Simulation summary

| formula | symmetry | system | theory | result |
|---|---|---|---|---|
| monoclinic MoTi2SiGe5 | C2 | - | optB88-vdW | DOS near EF (about ±0.2 eV) 0.329 states/eV per atom |
| Y2ScPd | P4/mmm | - | r2SCAN | Y 4d PDOS per atom integrated over occupied states 2.1; occupied Y 4d band center relative to the Fermi level -1.62 eV; Sc 3d PDOS per atom integrated over occupied states 1.7; occupied Sc 3d band center relative to the Fermi level -0.81 eV; Pd 4d PDOS per atom integrated over occupied states 9.3; occupied Pd 4d band center relative to the Fermi level -3.45 eV |
| HoFeCo | Imma | - | r2SCAN+DMFT at 600 K with a fixed double counting | relative change in resistivity for a tenfold reduction in the assumed scattering rate 10 %; electronic contribution to the thermal conductivity of the paramagnetic phase at 600 K (DMFT) 12.4 W/m·K |
| cubic Ga5Bi3O12 | Ia-3d | Cl_{O} center, in the growth that favours it most | r2SCAN with HSE06 band edges | formation energy (charge -1, Fermi level at VBM) 7.44 eV |